Simulation summary

r2SCAN+U predicts that CrErTeO6 (space group P-31c) has a constant-volume heat capacity at 50 K of 21.6 J/(mol K), a constant-volume heat capacity at 100 K of 58.5 J/(mol K), a constant-volume heat capacity at 200 K of 123.3 J/(mol K), a constant-volume heat capacity at 298 K of 162.9 J/(mol K), a constant-volume heat capacity at 600 K of 205.2 J/(mol K) and a constant-volume heat capacity at 1000 K of 216.9 J/(mol K).

r2SCAN+U predicts that CrCsP2O7 (space group P21/c) has a constant-volume heat capacity at 50 K of 35 J/(mol K), a constant-volume heat capacity at 100 K of 77 J/(mol K), a constant-volume heat capacity at 200 K of 141 J/(mol K), a constant-volume heat capacity at 298 K of 180 J/(mol K), a constant-volume heat capacity at 600 K of 236 J/(mol K) and a constant-volume heat capacity at 1000 K of 258 J/(mol K).

r²SCAN predicts that NiCoCr2 (space group Pmmm) has an energy above the convex hull of 135 meV per atom, a cohesion energy of 3.97 eV atom⁻¹, a DOS(E_F) of 0.99 per eV per atom, a γ_band of 9.32 mJ/(mol K²) and a theoretical density of 7.84 g cm⁻³.

r²SCAN gives AlPt5Sc6 (space group P2/m) an energy above the convex hull of 49 meV per atom, a cohesion energy of 5.86 eV atom⁻¹, a DOS(E_F) of 0.59 per eV per atom, a γ_band of 16.7 mJ/(mol K²), a theoretical density of 9.76 g cm⁻³ and a DFT+SOC formation energy of -1.163 eV atom⁻¹.